{"compound": "LaCrIrO6", "space_group": "P-31c", "method": "r2SCAN+U", "nearest-neighbour bond length d(Ir–O) [angstrom]": 1.94, "nearest-neighbour bond length d(Cr–O) [angstrom]": 1.95, "nearest-neighbour bond length d(La–O) [angstrom]": 2.44}